DFT results

crystal & space group & case & method & remark & result \\
\hline
zinc blende InN & - & (110) plane strained biaxially by -3% & DFT-r2SCAN & - & lowest optical phonon frequency at Γ (imaginary shown as negative) 474.4 1/cm \\
FeCo2PdN & P4/mmm & - & PET-OMat-S (machine-learned potential) & - & lowest optical phonon frequency at Γ (imaginary shown as negative) 128.9 1/cm \\
TaNi2Cu & I-4m2 & - & EAM (force field) & - & lowest optical phonon frequency at Γ (imaginary shown as negative) 155.3 1/cm \\
α-N & Pa$\bar{3}$ & under an applied pressure of 4.5 GPa & rev-vdW-DF2 & doubtful: the result may have an error that comes from the set-up or the analysis & lowest optical phonon frequency at Γ (imaginary shown as negative) -91.61 1/cm \\
Ag2ScInS4 & I-4 & - & DFT-PBEsol & - & lowest optical phonon frequency at Γ (imaginary shown as negative) 31.10 1/cm; average high-frequency dielectric constant 7.161; orientationally averaged refractive index in the long-wavelength limit 2.676; Δn (n$_{e}$ − n$_{o}$) 0.011 \\
Ni$_{2}$Ge (nickel germanide) & P6$_{3}$/mmc & (11$\bar{2}$0) plane strained biaxially by +0.5% & PET-OMat-S (machine-learned potential) & - & lowest optical phonon frequency at Γ (imaginary shown as negative) 90.68 1/cm \\
MgCd$_{2}$HgTe$_{4}$ (magnesium cadmium mercury telluride) & P$\bar{4}$2m & under an applied pressure of 2 GPa & HISS & - & lowest optical phonon frequency at Γ (imaginary shown as negative) 26.42 1/cm \\
LiSb3O4I2 & Amm2 & - & DFT-r2SCAN & - & lowest optical phonon frequency at Γ (imaginary shown as negative) 43.18 1/cm; average high-frequency dielectric constant 6.756; orientationally averaged refractive index in the long-wavelength limit 2.599 \\
InAl$_{2}$N$_{3}$ (indium aluminum nitride) & I$\bar{4}$m2 & +1% biaxial strain parallel to (001), zero out-of-plane strain & DFT-PBEsol & - & lowest optical phonon frequency at Γ (imaginary shown as negative) 157.4 1/cm; average high-frequency dielectric constant 5.748; orientationally averaged refractive index in the long-wavelength limit 2.397 \\
Sr$_{2}$Ca$_{4}$TeSe$_{5}$ & C2 & +2.25% shear deformation between [100] and [010] & DFT-HSE06 & - & lowest optical phonon frequency at Γ (imaginary shown as negative) 82.03 1/cm \\
Y-Zn compound YZn & Cmcm & lattice fixed to that of YAl & DFT-HSE06 & doubtful: it relaxed to a cell whose proportions differ from the given one's by over 8% & lowest optical phonon frequency at Γ (imaginary shown as negative) 94.76 1/cm \\
Fe-Pd-Cu-Pt compound Fe$_{2}$Pd$_{4}$CuPt & Cmmm & under an applied pressure of 8 GPa & DFT-r2SCAN & - & lowest optical phonon frequency at Γ (imaginary shown as negative) 49.44 1/cm \\